## NiGeTe$_4$ in #10
r2SCAN+rVV10 results
band centre from the Fermi level (filled shells, Te 5s): -11.35 eV
electrons per atom (filled shells, Te 5p): 4.1
band centre from the Fermi level (filled shells, Te 5p): -3.04 eV

## Cu3GaTe4 in R3m
r2SCAN+rVV10 results
band centre from the Fermi level (filled shells, Te 5s): -11.54 eV
electrons per atom (filled shells, Te 5p): 4.5
band centre from the Fermi level (filled shells, Te 5p): -3.11 eV

## Ba2InBi4 in I4/mmm
r2SCAN+rVV10 results
band centre from the Fermi level (filled shells, Bi 6s): -10.47 eV
electrons per atom (filled shells, Bi 6p): 3.6
band centre from the Fermi level (filled shells, Bi 6p): -1.98 eV

## BaSn$_2$Te$_4$ in #97
r2SCAN+rVV10 results
band centre from the Fermi level (filled shells, Te 5s): -11.43 eV
electrons per atom (filled shells, Te 5p): 4.5
band centre from the Fermi level (filled shells, Te 5p): -2.86 eV

## LaMnFeP$_2$ in #119
r2SCAN results
band centre from the Fermi level (filled shells, Fe 3d): -2.63 eV
electrons per atom (filled shells, P 3p): 3.9
band centre from the Fermi level (filled shells, P 3p): -3.92 eV

## Y$_8$As$_3$PS$_4$ in #166
r2SCAN results
band centre from the Fermi level (filled shells, P 3p): -3.43 eV
electrons per atom (filled shells, S 3p): 4.7
band centre from the Fermi level (filled shells, S 3p): -5.27 eV

## Y$_6$P$_3$TeS$_2$ in #12
r2SCAN results
band centre from the Fermi level (filled shells, Te 5p): -4.27 eV
electrons per atom (filled shells, S 3p): 4.8
band centre from the Fermi level (filled shells, S 3p): -4.92 eV

## Y6CTe3S2 in C2/m
r2SCAN results
band centre from the Fermi level (filled shells, Te 5p): -3.85 eV
electrons per atom (filled shells, S 3p): 4.6
band centre from the Fermi level (filled shells, S 3p): -5.36 eV

## BiCu$_3$Se$_4$ in #31
r2SCAN results
band centre from the Fermi level (filled shells, Se 4p): -3.37 eV

## Y$_6$C$_2$PS$_3$ in #12
r2SCAN results
band centre from the Fermi level (filled shells, S 3p): -4.66 eV

## Sr$_2$MnAlTe$_5$ in #36
r2SCAN+rVV10 results
band centre from the Fermi level (filled shells, Te 5p): -2.13 eV

## LaBiSe in #129
r2SCAN+rVV10 results
band centre from the Fermi level (filled shells, Bi 6p): -2.47 eV
electrons per atom (filled shells, Se 4p): 4.6
band centre from the Fermi level (filled shells, Se 4p): -2.91 eV